Calculated properties

1. CuAlTe₂ in Pmn2₁: PBE0 (remark: doubtful: it includes the strain energy of another functional's geometry) energy relative to the I-42d order 73.30 meV/atom